Calculated properties

compound; space group; method; result
Si2CN4(100)/cubic C(110); -; r2SCAN+rVV10 with HSE06 band edges; band offset VBM(Si2CN4) − VBM(C) -1.30 eV
TaRh4Pt7; P-1; r2SCAN; "Ta 5d partial density of states at the Fermi level per eV per Ta atom 0.35; Rh 4d partial density of states at the Fermi level per eV per Rh atom 1.74; Pt 5d partial density of states at the Fermi level per eV per Pt atom 0.95"